Simulation summary

Formula; Symmetry; Method; Result
orthorhombic Na2TlNbSe4; Fmm2, no. 42; r2SCAN+rVV10; "energy above the convex hull 17 meV per atom; energy of cohesion 3.75 eV per atom; ρ_calc 5.07 g/cc; heat of formation with spin-orbit effects included -0.962 eV per atom"
monoclinic Na5AgCl6; C2/m, no. 12; r2SCAN; "energy above the convex hull 3 meV per atom; energy of cohesion 3.19 eV per atom; ρ_calc 2.75 g/cc"
monoclinic Rb2TlPuCl6; P2_1/c, no. 14; r2SCAN+rVV10; "energy above the convex hull 46 meV per atom; energy of cohesion 3.73 eV per atom; ρ_calc 4.18 g/cc; heat of formation with spin-orbit effects included -2.142 eV per atom"
monoclinic Cd2MnSbO6; C2/m, no. 12; r2SCAN+U; "energy above the convex hull 34 meV per atom; ρ_calc 7.05 g/cc; heat of formation with spin-orbit effects included -1.644 eV per atom"